First-principles data

Ca2IrSi3 (calcium iridium silicide) (Fmmm, No. 69) by r2SCAN meta-GGA -> plasma energy 3.47 eV, RMS Fermi velocity 4.49 ×10⁵ m/s, ρλ 19.9 ×10⁻¹⁶ Ω m², minimum unscreened plasma frequency 1.62 eV, largest principal plasma frequency 4.12 eV, resistivity–mean free path product along the best axis 14.3 ×10⁻¹⁶ Ω m²
Hf-Zr-In compound Hf2Zr3In3 (Immm, No. 71) by r2SCAN meta-GGA -> plasma energy 2.64 eV, RMS Fermi velocity 2.91 ×10⁵ m/s, ρλ 22.3 ×10⁻¹⁶ Ω m², minimum unscreened plasma frequency 2.35 eV, largest principal plasma frequency 3.07 eV, resistivity–mean free path product along the best axis 17.3 ×10⁻¹⁶ Ω m²
Sr-Pt-Al compound SrPtAl (Pbcm, No. 57) by r2SCAN meta-GGA -> plasma energy 3.62 eV, RMS Fermi velocity 5.40 ×10⁵ m/s, ρλ 22.6 ×10⁻¹⁶ Ω m², minimum unscreened plasma frequency 1.69 eV, largest principal plasma frequency 4.92 eV, resistivity–mean free path product along the best axis 13.7 ×10⁻¹⁶ Ω m²
Y-Co-Cu compound Y3CoCu (C2/m, No. 12) by r2SCAN meta-GGA -> plasma energy 1.71 eV, RMS Fermi velocity 1.77 ×10⁵ m/s, ρλ 31.8 ×10⁻¹⁶ Ω m², minimum unscreened plasma frequency 1.31 eV, largest principal plasma frequency 2.22 eV, resistivity–mean free path product along the best axis 18.3 ×10⁻¹⁶ Ω m²
SrCa2LaSe4 (strontium calcium lanthanum selenide) (P2/m, No. 10) by r2SCAN+rVV10 -> plasma energy 3.13 eV, RMS Fermi velocity 6.21 ×10⁵ m/s, ρλ 31.3 ×10⁻¹⁶ Ω m², minimum unscreened plasma frequency 2.91 eV, largest principal plasma frequency 3.33 eV, resistivity–mean free path product along the best axis 28.4 ×10⁻¹⁶ Ω m²
La-Mg-Cu compound LaMg3Cu (P21/m, No. 11) by r2SCAN meta-GGA -> plasma energy 3.05 eV, RMS Fermi velocity 4.06 ×10⁵ m/s, ρλ 23.1 ×10⁻¹⁶ Ω m², minimum unscreened plasma frequency 2.65 eV, largest principal plasma frequency 3.27 eV, resistivity–mean free path product along the best axis 20.8 ×10⁻¹⁶ Ω m²
MgAu2Ga (P63/mmc) by r2SCAN meta-GGA -> plasma energy 6.44 eV, RMS Fermi velocity 11.7 ×10⁵ m/s, ρλ 14.3 ×10⁻¹⁶ Ω m², minimum unscreened plasma frequency 4.25 eV, largest principal plasma frequency 7.30 eV, resistivity–mean free path product along the best axis 11.5 ×10⁻¹⁶ Ω m²
ScPdZnGa (F-43m) by r2SCAN meta-GGA -> plasma energy 4.84 eV, RMS Fermi velocity 6.29 ×10⁵ m/s, ρλ 13.7 ×10⁻¹⁶ Ω m²
Ta-Mn-Co compound Ta2Mn3Co (R-3m, No. 166) by r2SCAN meta-GGA -> plasma energy 3.26 eV, RMS Fermi velocity 3.49 ×10⁵ m/s, ρλ 17.1 ×10⁻¹⁶ Ω m², minimum unscreened plasma frequency 3.05 eV, largest principal plasma frequency 3.64 eV, resistivity–mean free path product along the best axis 14.0 ×10⁻¹⁶ Ω m²
Hf3CSe3 (P21/m) by r2SCAN meta-GGA -> plasma energy 2.18 eV, RMS Fermi velocity 4.14 ×10⁵ m/s, ρλ 48.1 ×10⁻¹⁶ Ω m², minimum unscreened plasma frequency 0.67 eV, largest principal plasma frequency 3.58 eV, resistivity–mean free path product along the best axis 18.6 ×10⁻¹⁶ Ω m²
YbCmS3 (Cmcm, No. 63) by r2SCAN meta-GGA -> plasma energy 0.90 eV, RMS Fermi velocity 1.24 ×10⁵ m/s, ρλ 118 ×10⁻¹⁶ Ω m², minimum unscreened plasma frequency 0.66 eV, largest principal plasma frequency 1.07 eV, resistivity–mean free path product along the best axis 85.3 ×10⁻¹⁶ Ω m²
Sc-Hf-Pt compound ScHfPt2 (Cmcm, No. 63) by r2SCAN meta-GGA -> plasma energy 4.04 eV, RMS Fermi velocity 4.63 ×10⁵ m/s, ρλ 15.6 ×10⁻¹⁶ Ω m², minimum unscreened plasma frequency 2.11 eV, largest principal plasma frequency 5.99 eV, resistivity–mean free path product along the best axis 7.42 ×10⁻¹⁶ Ω m²
Ba-Ca-Ni compound BaCa3Ni (Pm-3m, No. 221) by r2SCAN meta-GGA -> plasma energy 2.48 eV, RMS Fermi velocity 3.87 ×10⁵ m/s, ρλ 33.5 ×10⁻¹⁶ Ω m², degree of spin polarization of the current 2 %
Ca-Mg-Ga compound Ca2Mg3Ga (Cm, No. 8) by r2SCAN meta-GGA -> plasma energy 3.68 eV, RMS Fermi velocity 5.61 ×10⁵ m/s, ρλ 22.3 ×10⁻¹⁶ Ω m², minimum unscreened plasma frequency 2.76 eV, largest principal plasma frequency 4.09 eV, resistivity–mean free path product along the best axis 17.9 ×10⁻¹⁶ Ω m²
ScPdSi (scandium palladium silicide) (Pnma, No. 62) by r2SCAN meta-GGA -> plasma energy 3.15 eV, RMS Fermi velocity 3.56 ×10⁵ m/s, ρλ 18.5 ×10⁻¹⁶ Ω m², minimum unscreened plasma frequency 2.35 eV, largest principal plasma frequency 4.26 eV, resistivity–mean free path product along the best axis 9.87 ×10⁻¹⁶ Ω m²
Sr3Ge5 (strontium germanide) (P-62m, No. 189) by r2SCAN meta-GGA -> plasma energy 2.69 eV, RMS Fermi velocity 4.62 ×10⁵ m/s, ρλ 33.7 ×10⁻¹⁶ Ω m², minimum unscreened plasma frequency 2.52 eV, largest principal plasma frequency 3.00 eV, resistivity–mean free path product along the best axis 26.1 ×10⁻¹⁶ Ω m²